DFT results

Within r²SCAN, Y3CeS6 (P2_1/m) (remark: the magnetic order is undecided) is found to have a magnetic moment of 1.0 μB per formula unit.

LiBaN (Pnma) was studied in r²SCAN, where its magnetic moment equals 0.00 μB per formula unit.

BiPtLi (F-43m) was studied in r²SCAN, where its magnetic moment equals 0.00 μB per formula unit.

Ga7SbB8F32 (I-42m) was studied in r²SCAN, where its magnetic moment equals 0.00 μB per formula unit.

Within r²SCAN, In2Pd5Ni (P4/mmm) is found to have a magnetic moment of 0.00 μB per formula unit.

PaMg2N3 (C2/m) was studied in r²SCAN, where its magnetic moment equals 0.00 μB per formula unit.

AuCaSb (P6_3mc) was studied in r²SCAN, where its magnetic moment equals 0.00 μB per formula unit.

Within r2SCAN+rVV10, Cd7Te6I2 (P-4m2) is found to have a magnetic moment of 0.00 μB per formula unit.

Ca2RhH7 (R-3m) was studied in r²SCAN, where its magnetic moment equals 0.00 μB per formula unit.

Within r2SCAN+rVV10, SnNb6As (Pm-3) is found to have a magnetic moment of 0.00 μB per formula unit.

Within r2SCAN+rVV10, RbSiH3 (rubidium silanide) (R3m) is found to have a magnetic moment of 0.00 μB per formula unit.

ScSb3S6 (P2_1/m) was studied in r2SCAN+rVV10, where its magnetic moment equals 0.00 μB per formula unit.

Within rev-vdW-DF2, YSbSi2Se6 (R3) is found to have a magnetic moment of 0.00 μB per formula unit.

AuAgF6 (Ia-3) was studied in r2SCAN+rVV10, where its magnetic moment equals 0.00 μB per formula unit.

MnMgTe2 (P-4m2) was studied in HSE (remark: not the ground state), where its magnetic moment equals 5.0 μB per formula unit.

Within GGA-PBEsol, TiNbB4 (P6/mmm) is found to have a magnetic moment of 0.00 μB per formula unit.

MgIrAs (C2/m) was studied in r2SCAN+rVV10, where its magnetic moment equals 0.00 μB per formula unit.

Within r2SCAN+rVV10, YTa3N6 (P21/m) is found to have a magnetic moment of 0.00 μB per formula unit.

Mg3OCl4 (Ima2) was studied in GGA-PBE, where its magnetic moment equals 0.00 μB per formula unit.

Within r²SCAN, CrZrGe (P-62m) is found to have a magnetic moment of 1.84 μB per formula unit.

GaPON2 (P2_1) was studied in r²SCAN, where its magnetic moment equals 0.00 μB per formula unit.

pyrochlore erbium hafnate was studied in r²SCAN (remark: 4f moments left out), where its magnetic moment equals 0.00 μB per formula unit.

Within r2SCAN+rVV10, AgBa4NaAs2Te2 (Pmmn) is found to have a magnetic moment of 0.00 μB per formula unit.

Within r²SCAN, Pd2Mn3Ge4 (Pm) is found to have a magnetic moment of 0.00 μB per formula unit.

TiRhCoTl (I-4m2) was studied in vdW-DF-cx, where its magnetic moment equals 0.00 μB per formula unit.

Within r²SCAN, Bi2Ba3O8 (R-3m) is found to have a magnetic moment of 0.00 μB per formula unit.

Within r²SCAN, Cd4Pd5Mn (P2/m) is found to have a magnetic moment of 0.00 μB per formula unit.

Within PBEsol+SOC, InCrF6 (R-3) is found to have a magnetic moment of 3.00 μB per formula unit.

MnBr2 (manganese(II) bromide) (P4/nbm) was studied in r²SCAN, where its magnetic moment equals 0.00 μB per formula unit.

MoLiOCl2F3 (P-1) was studied in r2SCAN+rVV10, where its magnetic moment equals 0.00 μB per formula unit.

Within vdW-DF3-opt2, CsSbCl4 (C2/m) is found to have a magnetic moment of 0.00 μB per formula unit.

Within GGA-PBE, IrBaSrO4 (I4mm) (remark: doubtful) is found to have a magnetic moment of 0.45 μB per formula unit.